| crystal | symmetry | method | 50 K vibrational entropy [J/(mol K)] | 100 K vibrational entropy [J/(mol K)] | 200 K vibrational entropy [J/(mol K)] | 298 K vibrational entropy [J/(mol K)] | 600 K vibrational entropy [J/(mol K)] | 1000 K vibrational entropy [J/(mol K)] |
|---|---|---|---|---|---|---|---|---|
| CaYRh2Zn | No. 44 | r2SCAN meta-GGA | 23.0 | 71.5 | 144.0 | 191.0 | 276.5 | 339.5 |
| Mg4Sb2O9 | No. 165 | r2SCAN meta-GGA | 6 | 36 | 130 | 226 | 444 | 626 |